{"compound": "tetragonal AlLa₂BN₄", "space_group": "I-4", "method": "HSE06", "volume [Å³ per atom]": 12}
{"compound": "orthorhombic AuCuS", "space_group": "Cmcm", "method": "r²SCAN", "energy above hull [meV/atom]": 40, "cohesive energy [eV/atom]": 3.58, "density [g/cm³]": 7.86, "formation energy with spin-orbit coupling [eV/atom]": -0.147}
{"compound": "monoclinic YSmK₂S₄", "space_group": "P2/m", "method": "r²SCAN+rVV10", "electron mass (along b) [m_e]": 0.52, "electron mass (along a) [m_e]": 0.54, "electron mass (normal to the ab plane) [m_e]": 0.75}
{"compound": "triclinic Cr₂InMnO₆", "space_group": "P1", "method": "r²SCAN+U", "bulk modulus [GPa]": 203}